Calculated properties

With HSE06+SOC, we obtain for electrons in α-strontium metasilicate [C2/c, monoclinic] a maximum S²σ/τ at room temperature of 2.8 ×10¹⁰ W/(m K² s), a maximum S²σ/τ at 600 K of 7.9 ×10¹⁰ W/(m K² s) and a maximum S²σ/τ at 900 K of 14 ×10¹⁰ W/(m K² s).
Calculations on holes in rhombohedral cesium chlorate [R3m, rhombohedral] with HSE06+SOC yield a maximum S²σ/τ at room temperature of 7.5 ×10¹⁰ W/(m K² s), a maximum S²σ/τ at 600 K of 13 ×10¹⁰ W/(m K² s) and a maximum S²σ/τ at 900 K of 13 ×10¹⁰ W/(m K² s).
Calculations on electrons in CuAu-I ordered InGaAs2 [P-4m2] with r2SCAN+SOC (remark: The undoped crystal's own electrons and holes change the coefficient by 10 μV/K or more up to 10¹⁸ per cm³ at 900 K, and the second set's often at heavier doping and lower temperature too. Those values hang on the gap, and on giving electrons and holes the same relaxation time. r2SCAN usually makes a gap too narrow. HSE06 gives these bands a gap of 0.59 eV) yield a maximum S²σ/τ at room temperature of 0.62 ×10¹⁰ W/(m K² s), a maximum S²σ/τ at 600 K of 2.8 ×10¹⁰ W/(m K² s) and a maximum S²σ/τ at 900 K of 8.7 ×10¹⁰ W/(m K² s).
Calculations on holes in half-Heusler zirconium nickel tin [F-43m, cubic] with r2SCAN+SOC (remark: The undoped crystal's own electrons and holes change the coefficient by 10 μV/K or more up to 10¹⁸ per cm³ at 600 K and up to 10²⁰ at 900 K, and the second set's often at heavier doping and lower temperature too. Those values, of which some even have their sign reversed, hang on the gap, and on giving electrons and holes the same relaxation time. HSE06 gives these bands a gap of 0.58 eV) yield a maximum S²σ/τ at room temperature of 19 ×10¹⁰ W/(m K² s), a maximum S²σ/τ at 600 K of 46 ×10¹⁰ W/(m K² s) and a maximum S²σ/τ at 900 K of 75 ×10¹⁰ W/(m K² s).
Calculations on electrons in t-barium tetrafluorostannate with r2SCAN+SOC yield a maximum S²σ/τ at room temperature of 12 ×10¹⁰ W/(m K² s), a maximum S²σ/τ at 600 K of 23 ×10¹⁰ W/(m K² s) and a maximum S²σ/τ at 900 K of 35 ×10¹⁰ W/(m K² s).
With HSE06+SOC, we obtain for electrons in orthorhombic HfAlCuS₄ [Imma, orthorhombic] a largest ratio of power factor to scattering time at room temperature with a thermopower of at least 100 μV/K in magnitude of 2.5 ×10¹⁰ W/(m K² s), a largest ratio of power factor to scattering time at 600 K with a thermopower of at least 100 μV/K in magnitude of 8.2 ×10¹⁰ W/(m K² s) and a largest ratio of power factor to scattering time at 900 K with a thermopower of at least 100 μV/K in magnitude of 19 ×10¹⁰ W/(m K² s).
Calculations on holes in TaVO5 [Pnma] with HSE06+SOC yield a maximum S²σ/τ at room temperature of 13 ×10¹⁰ W/(m K² s), a maximum S²σ/τ at 600 K of 20 ×10¹⁰ W/(m K² s) and a maximum S²σ/τ at 900 K of 24 ×10¹⁰ W/(m K² s).
Calculations on electrons in ErCuPb [P63mc] with HSE06 yield a maximum S²σ/τ at room temperature of 1.5 ×10¹⁰ W/(m K² s), a maximum S²σ/τ at 600 K of 5.8 ×10¹⁰ W/(m K² s) and a maximum S²σ/τ at 900 K of 12 ×10¹⁰ W/(m K² s).